First-principles data

* WMg2Na3O6 [C2/m]: r2SCAN+U energy above hull 35 meV/atom, density 5.06 g/cm³
* Zr4CTe5 [C2/m]: HSE06 calculated band gap 0.0 eV
* rhombohedral RbSmSe2 (11-20) covered by tetragonal Ag2BaGeS4 (110): r2SCAN+rVV10 with HSE06 band edges (remark: 4f levels left out) valence offset (film less substrate) 0.44 eV, conduction offset (film less substrate) -0.45 eV
* CdKBO3 [P63/mmc]: r2SCAN + spin-orbit coupling r2SCAN gap with the coupling 2.83 eV